DFT results

| formula | space group | method | remark | result |
|---|---|---|---|---|
| BeSiN2 | R3m, No. 160 | r²SCAN | - | cell volume V (hexagonal axes) 100.8 Å³; number of formula units Z 3 |
| CdCaPH | P6_3mc, No. 186 | r2SCAN-L | - | unit cell volume (Z = 2) 151.8 Å³ |
| Y3IrBr3 | P21/m | r2SCAN+rVV10 | - | cell volume 399.0 Å³; number of atoms in the cell 14 |
| HgZn2S2Te | P3m1 | PET-OMAD-S (machine-learned potential) | - | volume of the conventional unit cell (Z = 2) 286.2 Å³; volume per atom 23.85 Å³ |
| AuLiB2C2 | P-3m1, No. 164 | MACE-MPA-0 (machine-learned potential) | doubtful: it relaxed to a cell whose proportions differ from the given one's by over 8% | volume of the conventional unit cell (6 atoms) 83.16 Å³ |
| AlIn2N3 | C2/m, No. 12 | PET-OMat-S (machine-learned potential) | - | cell volume V 280.9 Å³; number of formula units Z 4 |
| rocksalt NaCl | Fm-3m, No. 225 | PBEsol | - | unit-cell volume 176.6 Å³; number of atoms in the cell 8; volume per atom 22.08 Å³ |
| ZnInScSe3 | P2_1/m, No. 11 | r²SCAN | - | unit cell volume (12 atoms) 311.0 Å³; volume per atom 25.92 Å³ |
| CdMgTe2 | R-3m, No. 166 | PBEsol | - | unit cell volume (hexagonal axes) 318.4 Å³; number of formula units Z 3; volume per atom 26.53 Å³ |
| body-centered tetragonal In | - | MACE-MPA-0 (machine-learned potential) | doubtful | volume of the conventional unit cell (2 atoms) 54.42 Å³ |
| WSSe | P-3m1, No. 164 | PBE+D3(BJ) | - | volume of the unit cell 111.4 Å³; number of atoms in the cell 6; volume per atom 18.57 Å³ |
| V2Sr2O7 | C2/m, No. 12 | PET-MAD-S 1.6+D3(BJ) (machine-learned potential) | - | volume of the conventional unit cell (Z = 2) 357.2 Å³; volume per atom 16.24 Å³ |
| Ni2AlFe3 | P3m1, No. 156 | r2SCAN+rVV10 | - | unit cell volume 70.64 Å³; number of atoms in the cell 6 |
| Ru2GeSi | P2_1, No. 4 | PBE | - | cell volume V 111.7 Å³; number of formula units Z 2; volume per atom 13.96 Å³ |
| V2RuO5 | Cc, No. 9 | r2SCAN+U | - | unit cell volume (Z = 4) 325.4 Å³ |
| SnSSe | C2/m, No. 12 | PET-OMAD-S+D3(BJ) (machine-learned potential) | - | unit cell volume 267.8 Å³; number of atoms in the cell 12; volume per atom 22.32 Å³ |